ordered Mg0.5Zn0.5Zr in P4mm
functional: r²SCAN
CIE 1976 lightness: 80
CIE 1976 a* coordinate: 2
CIE 1976 b* coordinate: 1
chroma in the CIE L*a*b* colour space: 2

Al2 Fe1 Mn1 in Cmmm
functional: r²SCAN
CIE 1976 lightness: 78
CIE 1976 a* coordinate: -2
CIE 1976 b* coordinate: 2
chroma in the CIE L*a*b* colour space: 3

Mn2 Si1 W1 in Fm-3m
functional: r²SCAN
CIE 1976 lightness: 83
CIE 1976 a* coordinate: -2
CIE 1976 b* coordinate: -2
chroma in the CIE L*a*b* colour space: 3

MgNi2RuC in P4/mmm
functional: r²SCAN
CIE 1976 lightness: 80
CIE 1976 a* coordinate: -2
CIE 1976 b* coordinate: 12
chroma in the CIE L*a*b* colour space: 13

WFeAl in I4mm
functional: r²SCAN
CIE 1976 lightness: 77
CIE 1976 a* coordinate: 0.00
CIE 1976 b* coordinate: -1
chroma in the CIE L*a*b* colour space: 1

Al4 Ca1 Pt2 in Pnma
functional: r²SCAN
CIE 1976 lightness: 85
CIE 1976 a* coordinate: -3
CIE 1976 b* coordinate: 25
chroma in the CIE L*a*b* colour space: 25

Y3Rh5B2 in P4/mbm
functional: r²SCAN
CIE 1976 lightness: 76
CIE 1976 a* coordinate: 1
CIE 1976 b* coordinate: 10
chroma in the CIE L*a*b* colour space: 10

Ca1 Pd1 Sr2 in Cmcm
functional: r²SCAN
CIE 1976 lightness: 82
CIE 1976 a* coordinate: -4
CIE 1976 b* coordinate: 18
chroma in the CIE L*a*b* colour space: 19

TiNi9Ge2 in P4/mmm
functional: r²SCAN
CIE 1976 lightness: 83
CIE 1976 a* coordinate: 1
CIE 1976 b* coordinate: 4
chroma in the CIE L*a*b* colour space: 4

Ga3 Mg4 Ni2 in C2/m
functional: r²SCAN
CIE 1976 lightness: 79
CIE 1976 a* coordinate: 4
CIE 1976 b* coordinate: 1
chroma in the CIE L*a*b* colour space: 4

Ir1 Rh2 Sc4 in R-3m
functional: r²SCAN
CIE 1976 lightness: 76
CIE 1976 a* coordinate: 6
CIE 1976 b* coordinate: 11
chroma in the CIE L*a*b* colour space: 13

Ca2 Ni5 Zn12 in R-3m
functional: r²SCAN
CIE 1976 lightness: 81
CIE 1976 a* coordinate: 4
CIE 1976 b* coordinate: 3
chroma in the CIE L*a*b* colour space: 5

Au1 Nb1 Rh1 Zn1 in P4mm
functional: r²SCAN
CIE 1976 lightness: 81
CIE 1976 a* coordinate: -1
CIE 1976 b* coordinate: 9
chroma in the CIE L*a*b* colour space: 9

ordered Hf0.5Zr1.5Ag in P4mm
functional: r²SCAN
CIE 1976 lightness: 79
CIE 1976 a* coordinate: 2
CIE 1976 b* coordinate: -4
chroma in the CIE L*a*b* colour space: 4

Ir2CuSn in Fm-3m
functional: r²SCAN
CIE 1976 lightness: 77
CIE 1976 a* coordinate: -1
CIE 1976 b* coordinate: 9
chroma in the CIE L*a*b* colour space: 9

Se2 Ta1 in C2/m
functional: r²SCAN+rVV10
CIE 1976 lightness: 72
CIE 1976 a* coordinate: -4
CIE 1976 b* coordinate: 21
chroma in the CIE L*a*b* colour space: 22

Rh2 Ta1 Ti1 in P4/mmm
functional: r²SCAN
CIE 1976 lightness: 79
CIE 1976 a* coordinate: -2
CIE 1976 b* coordinate: 1
chroma in the CIE L*a*b* colour space: 2

Pd2 Zn1 in P2/m
functional: r²SCAN
CIE 1976 lightness: 82
CIE 1976 a* coordinate: 1
CIE 1976 b* coordinate: 5
chroma in the CIE L*a*b* colour space: 5

Ba2 Pt2 Zn1 in Immm
functional: r²SCAN
CIE 1976 lightness: 71
CIE 1976 a* coordinate: -2
CIE 1976 b* coordinate: 1
chroma in the CIE L*a*b* colour space: 2

In2 La5 Pd1 in Pbam
functional: r²SCAN
CIE 1976 lightness: 79
CIE 1976 a* coordinate: -3
CIE 1976 b* coordinate: 5
chroma in the CIE L*a*b* colour space: 5

Cu1 Sc1 Si1 in P-62m
functional: r²SCAN
CIE 1976 lightness: 75
CIE 1976 a* coordinate: 0.00
CIE 1976 b* coordinate: 2
chroma in the CIE L*a*b* colour space: 2

Y2IrSn6 in Cmmm
functional: r²SCAN
CIE 1976 lightness: 76
CIE 1976 a* coordinate: 1
CIE 1976 b* coordinate: 2
chroma in the CIE L*a*b* colour space: 2

Nb1 Pd2 Pt1 in I4/mmm
functional: r²SCAN
CIE 1976 lightness: 80
CIE 1976 a* coordinate: 2
CIE 1976 b* coordinate: -6
chroma in the CIE L*a*b* colour space: 7

Ba1 Mg6 Y1 in P-6m2
functional: r²SCAN
CIE 1976 lightness: 85
CIE 1976 a* coordinate: 3
CIE 1976 b* coordinate: 9
chroma in the CIE L*a*b* colour space: 10